Computed values

Calculations on the V_P defect in Sr3ScP3 (P2_1/c, monoclinic) (site 4e at 0.38 0.08 0.66, in the growth that favours it most) with r²SCAN+rVV10 with HSE06 band edges yield a defect formation energy ΔHD,q (q = +3, EF = EV) of -1.65 eV, a defect formation energy ΔHD,q (q = +2, EF = EV) of -1.56 eV, a defect formation energy ΔHD,q (q = +1, EF = EV) of -0.44 eV and a defect formation energy ΔHD,q (q = 0, EF = EV) of 1.80 eV.